When NbCo₄Ga [F4̄3m] is calculated with r2SCAN, the spectral reflectance R(λ) at 450 nm is 55 %, the spectral reflectance R(λ) at 550 nm is 57 %, the spectral reflectance R(λ) at 633 nm is 60 % and the spectral reflectance R(λ) at 650 nm is 61 %.
We ran r2SCAN on Ta₂RhAu [P4/mmm] and found that its spectral reflectance R(λ) at 450 nm is 52 %, its spectral reflectance R(λ) at 550 nm is 61 %, its spectral reflectance R(λ) at 633 nm is 60 % and its spectral reflectance R(λ) at 650 nm is 60 %.
When Hf2Cu2Ga3 [Cmcm] is calculated with r2SCAN, the spectral reflectance R(λ) at 450 nm is 46 %, the spectral reflectance R(λ) at 550 nm is 53 %, the spectral reflectance R(λ) at 633 nm is 51 % and the spectral reflectance R(λ) at 650 nm is 51 %.
We ran r2SCAN on Ca8Ir2Ga [C2/m] and found that its spectral reflectance R(λ) at 450 nm is 47 %, its spectral reflectance R(λ) at 550 nm is 51 %, its spectral reflectance R(λ) at 633 nm is 56 % and its spectral reflectance R(λ) at 650 nm is 56 %.